When CaLa2O6Pd (P21/c) (at 600 K) is calculated with DFT-r2SCAN, the median free path of the heat carriers is 18 nm, the median velocity of the phonons responsible for heat conduction is 2.9 km/s and the median lifetime of the phonons responsible for heat conduction is 4.1 ps.